Simulation summary

When LaMgNiN<sub>3</sub> [Cm, No. 8] is calculated with DFT-r2SCAN, the volume of the unit cell is 349.4 Å³ and the number of atoms in the cell is 24.
We ran MACE-MPA-0 (machine-learned potential) on Ni<sub>2</sub>CuZn<sub>5</sub> [I4/mmm, No. 139] and found that its volume of the unit cell (16 atoms) is 204.7 Å³.